First-principles data

formula & space group & system & theory & volume [Å³/atom] \\
\hline
LiBa2BrO6 & Fm-3m, No. 225 & - & r2SCAN & 13.1 \\
Sc4TiN5 & C2/m & - & r2SCAN & 10.9 \\
Mo6B3C & Amm2, No. 38 & ε_biax = -1% in the (001) plane & r2SCAN+D3(BJ)-ATM+SOC & 11.1 \\
MgYZn2Pb & I-4m2 & - & LDA & 20.4 \\
ScPd2Cu & I4/mmm, No. 139 & - & optB88-vdW & 15.5 \\
PaS2Br2 & C2/m, No. 12 & - & r2SCAN+rVV10 & 29.6 \\
LiO2Br & Cmcm, No. 63 & - & r2SCAN+D3(BJ) & 14.5 \\
Sr2MgZn4Ge3 & P-4m2 & - & r2SCAN & 20.6 \\